## NaB₆C (Amm2), ε_biax = +2% in the (001) plane
MACE-MPA-0 (machine-learned potential) results
volume: 8.3 Å³/atom

## La2PdSi3 (Fmmm)
DFT (r2SCAN) results
resistivity times mean free path along worst axis: 26.0 ×10⁻¹⁶ Ω m²

## manganese iron silicide MnFeSi (P3m1)
DFT (r2SCAN) results
nearest neighbours (Fe–Si): 2.37 Å
nearest neighbours (Mn–Si): 2.39 Å
nearest neighbours (Mn–Mn): 2.40 Å

## Ba₃Ca₃Bi₂SbH₃ (R32)
MACE-MPA-0 (machine-learned potential) results
lowest optical phonon at the zone centre (negative if imaginary): 40.35 cm⁻¹

## Mg-Pd compound Mg₂Pd (Fd3̄m), inner-shell 3d5/2 electrons of Pd atoms
hybrid DFT (HSE06) results
binding energy from the Fermi level: 334.36 eV

## ErMg(100)/InN(112̄0) junction
r²SCAN+rVV10 results
remark: this method failed a lab check: work of separation
work of separation: 3.55 J/m²

## Zn-Zr-Ru-Rh compound ZnZrRuRh (F4̄3m)
DFT-PBEsol results
elastic constant C44: 87.70 GPa
Drude plasma energy (mean over directions): 4.957 eV
resistivity times mean free path, ρλ (mean over directions): 9.637 10⁻¹⁶ Ω m²
Poisson's ratio (Hill average): 0.334
longitudinal speed of sound in a polycrystal: 5.436 km/s
transverse speed of sound in a polycrystal: 2.716 km/s

## orthorhombic BiMnO₃
r²SCAN+rVV10 results
volume: 11.8 Å³/atom

## ZnCrTi(PO₄)₃ (R3c)
r²SCAN+U results
hole mass (in the ab plane): 6.8 m_e
hole mass (along c): 10 m_e

## CaSiF₆ (R3̄), +2% [0001] uniaxial strain
mTASK results
onset of strong absorption (10 per μm): 11.90 eV
reflectance at 589 nm: 1.216 %
refractive index at 589 nm: 1.248
extinction coefficient at 589 nm: 0.000
refractive index at 193 nm: 1.271
extinction coefficient at 193 nm: 0.000

## bismuth nickel titanium oxide BiNi₂TiO₆ (Pbcn)
r²SCAN+U+rVV10 results
magnetic moment: 0.00 μB/atom

## double perovskite La₂MgHfO₆, mobile electrons
r²SCAN + spin-orbit coupling results
Seebeck coefficient at 600 K (doping 1e+18 per cm³): -776 μV/K
Seebeck coefficient at 600 K (doping 1e+19 per cm³): -577 μV/K
Seebeck coefficient at 600 K (doping 1e+20 per cm³): -379 μV/K
Seebeck coefficient at 600 K (doping 1e+21 per cm³): -180 μV/K

## Y5Nb2O12 (C2/m)
DFT (r2SCAN) results
energy above hull: 17 meV/atom
cohesive energy: 7.14 eV/atom
density: 5.35 g/cm³

## Co-Ni compound Co₂Ni (Immm)
DFT (r2SCAN) results
states at the Fermi level per eV per atom of its element (Co 3d): 0.99
states at the Fermi level per eV per atom of its element (Ni 3d): 0.91

## copper tantalum oxide Cu₁₁Ta₆O₂₆ (P1̄), temperature: 300, mass of: Ta, mass: 50.9
Boltzmann equation in r²SCAN+U, with Ta's mass set to 50.9 results
mean width of the phonons, as a share of their frequency, at 300 K by the Boltzmann equation in r2SCAN+U, with one element's mass changed: 2.85 %
share of the lattice thermal conductivity that is tunnelling between modes at 300 K by the Boltzmann equation in r2SCAN+U, with one element's mass changed: 21.31 %
share of the heat-carrying phonons' scattering that is by four-phonon collisions at 300 K by the Boltzmann equation in r2SCAN+U, with one element's mass changed: 5.7 %
free path beyond which half of the heat is carried at 300 K by the Boltzmann equation in r2SCAN+U, with one element's mass changed: 32.6 nm

## BaSn(SO₄)₂ (P3̄)
DFT (r2SCAN) results
electron density of states mass: 6.0 m_e
effective density of conduction states at 300 K: 3.7e+20 per cm³
distance to the next conduction band: 0.56 eV
hole mass: 5.5 m_e
hole density of states mass: 7.6 m_e
effective density of valence states at 300 K: 5.2e+20 per cm³

## La-Cu-Al compound La₈CuAl₂ (C2/m)
DFT (r2SCAN) results
permittivity at 633 nm (ε1): -9.6
permittivity at 633 nm (ε2): 27

## Li₂Ca₂AsP (P4̄m2)
PET-OMat-S (machine-learned potential) results
shear modulus (Hill average): 18.13 GPa
Young's modulus (Hill average): 46.82 GPa
elastic constant C11: 61.44 GPa
elastic constant C12: 33.55 GPa
elastic constant C13: 17.04 GPa
elastic constant C33: 78.09 GPa

## Zr2Ni2GaBi (I-42d), electrons
HSE06 + spin-orbit coupling results
highest power factor over relaxation time (300 K): 13 ×10¹⁰ W/(m K² s)
highest power factor over relaxation time (600 K): 32 ×10¹⁰ W/(m K² s)
highest power factor over relaxation time (900 K): 55 ×10¹⁰ W/(m K² s)

## Ba2RuIr3O12 (Cm)
hybrid DFT (HSE06) results
theoretical band gap: 0.00 eV

## Zr3NiCuAuAl3 (P-6)
DFT (r2SCAN) results
colour CIELAB (L*): 78
colour CIELAB (a*): 0.00
colour CIELAB (b*): 2
colour CIELAB (C*): 2

## Ti2NiPdGa2 (P-6m2), at 12 GPa
DFT-PBEsol results
lowest optical phonon at the zone centre (negative if imaginary): 58.60 cm⁻¹

## YbPdSn2 (Cmcm)
DFT (r2SCAN) results
elastic constant (C44): 15.1 GPa
elastic constant (C55): 59.4 GPa
elastic constant (C66): 21.6 GPa

## chalcopyrite ZnGeAs₂ (I4̄2d), carbon replacing arsenic (C_{As}), in the growth environment that most promotes this defect
r²SCAN with HSE06 band edges results
formation energy with Fermi level at valence band top (charge 0): 2.54 eV
formation energy with Fermi level at valence band top (charge -1): 2.55 eV

## hafnium zirconium carbide Hf₂ZrC₂ (R3̄m)
HSEsol results
density of states within about 0.2 eV of the Fermi level: 0.382 states/eV per atom

## SrCaSbF2 (I4mm)
DFT (r2SCAN) results
mean Bader basin volume (Sr): 17.9 Å³
mean Bader basin volume (Ca): 13.2 Å³
mean Bader basin volume (Sb): 47.5 Å³
mean Bader basin volume (F): 13.9 Å³

## Y-Ag-Ga compound Y₃Ag₄Ga₂ (C2/m)
DFT (r2SCAN) results
elastic constant (C11): 124 GPa
elastic constant (C12): 62.0 GPa
elastic constant (C13): 51.0 GPa
elastic constant (C22): 156 GPa
elastic constant (C23): 61.3 GPa
elastic constant (C33): 114 GPa

## magnesium hafnium nitride MgHfN₂ (I4₁/amd), carbon replacing nitrogen (C_{N})
hybrid DFT (HSE06) results
transition level above valence band (+3/+1): 0.23 eV
transition level below conduction band (+3/+1): 1.55 eV
transition level above valence band (+1/0): 0.27 eV
transition level below conduction band (+1/0): 1.51 eV
transition level above valence band (0/-1): 0.54 eV
transition level below conduction band (0/-1): 1.24 eV

## Y₆SiS₄ (Cmcm)
DFT (r2SCAN) results
electrons per atom (filled shells, Y 4d): 2.1
electrons per atom (filled shells, Si 3p): 3.2
band centre from the Fermi level (filled shells, Si 3p): -2.23 eV
electrons per atom (filled shells, S 3p): 4.6
band centre from the Fermi level (filled shells, S 3p): -5.34 eV

## Na₄Al₃Ge₃O₁₂Cl sodalite
DFT (r2SCAN) results
nearest neighbours (Ge–O): 1.74 Å
nearest neighbours (Al–O): 1.75 Å
nearest neighbours (Na–O): 2.31 Å
nearest neighbours (Na–Cl): 2.71 Å

## FrAs₂Se₄ (P1̄)
r²SCAN+rVV10 results
energy above hull: 11 meV/atom
density: 5.48 g/cm³
formation energy with spin-orbit coupling: -0.458 eV/atom

## terbium zirconium antimonide TbZrSb (I4/mmm)
r²SCAN+rVV10 results
remark: has imaginary modes
most imaginary phonon frequency: -10 cm-1
highest phonon frequency: 221 cm-1